- IOCl in R-3: HSE06+D3 volume of the unit cell (hexagonal axes, Z = 18) 1379 Å³
- NiZnGe in Imma: DFT (PBEsol) volume of the unit cell 175.9 Å³, number of formula units Z 4, volume per atom 14.66 Å³
- β-gallium mononitride: r2SCAN+rVV10 volume of the unit cell (8 atoms) 90.93 Å³
- W$_{2}$MoSi$_{4}$Ge$_{2}$ in C2: DFT (PBE) volume of the unit cell (18 atoms) 255.8 Å³, volume per atom 14.21 Å³
- BaZn$_{2}$In$_{2}$ in I4/mmm: DFT (r2SCAN) volume of the unit cell (10 atoms) 258.6 Å³
- A15 Nb$_{3}$Au: DFT (PBEsol) volume of the unit cell (Z = 2) 138.3 Å³
- HoRh in Pm-3m: BLYP volume of the unit cell 41.44 Å³, number of atoms in the cell 2
- HfTaSe$_{2}$Te$_{2}$ in P2/m: rVV10 volume of the unit cell 161.5 Å³, number of atoms in the cell 6
- InAl5P3Sb3 in P3m1: MACE-MPA-0 (machine-learned potential) volume of the unit cell 307.0 Å³, number of formula units Z 1, volume per atom 25.58 Å³
- TiAu$_{2}$Al in Fm$\bar{3}$m: DFT (PBEsol) volume of the unit cell 259.0 Å³, number of formula units Z 4
- KGe$_{2}$Si$_{5}$Sb in R3m: r2SCAN+rVV10 volume of the unit cell (hexagonal axes, Z = 3) 646.6 Å³
- niobium monophosphide (NbP) in I4$_{1}$md: AM05 volume of the unit cell (8 atoms) 124.2 Å³, volume per atom 15.53 Å³